Formula	Symmetry	Functional	Result
LaAgPF	P4/nmm, tetragonal	r²SCAN	ratio of bulk modulus to shear modulus 1.94; speed of longitudinal sound waves 4.99 km s⁻¹; S-wave velocity VS 2.76 km s⁻¹; Debye-averaged speed of sound 3.07 km s⁻¹; ΘD 347 K; minimal lattice thermal conductivity (k_min) 0.84 W/(m K)
RhIr2Sn4	R-3m, rhombohedral	r²SCAN	principal EFG component Vzz at the Rh site -10.5 ×10²¹ V/m²; (Vxx − Vyy)/Vzz at the Rh site 0.00
Cs2SeI4	I4/mmm, tetragonal	HSE06	calculated electronic band gap 2.39 eV
Ba4SeS3	Cmmm, orthorhombic	r²SCAN+rVV10	energy above the ground-state hull 5 meV per atom; cohesive energy of the solid 5.03 eV/atom; theoretical density 4.49 g/cm3
AgZn–α-Ga2O3(0001) interface	-	r²SCAN	interface energy per unit area 1.11 J m⁻²
CdSbAsO6	P-31c, trigonal	r²SCAN	principal EFG component Vzz at the Cd site -2.36 ×10²¹ V/m²; (Vxx − Vyy)/Vzz at the Cd site 0.00; principal EFG component Vzz at the Sb site 6.52 ×10²¹ V/m²; (Vxx − Vyy)/Vzz at the Sb site 0.00; absolute value of the nuclear quadrupole coupling constant of antimony 85.6 MHz; maximum antimony nuclear quadrupole resonance (NQR) frequency 25.7 MHz
BiTeCl	P63mc	r²SCAN+rVV10 and r²SCAN	position of the strongest Raman peak 103 cm-1; area percentage of the strongest Raman peak 42; Raman scattering efficiency of the most intense mode 4900 ×10⁻⁹ per cm per sr; total Raman scattering efficiency 12000 ×10⁻⁹ per cm per sr; mean ε∞ 8.31
CaYO2(O2)	Cm	r²SCAN	dE_g/dP -46.5 meV/GPa; calculated band gap volume deformation potential 3.77 eV; calculated direct-gap volume deformation potential aV 1.88 eV; volume dependence of the magnetic moment, ∂ln m/∂ln V 0.20; modulus of hydrostatic compression 81.1 GPa